Computed values

orthorhombic BaIr$_{2}$B$_{2}$ (Fddd) by rMS-RPBEl => ΔH$_{f}$ -0.43 eV/atom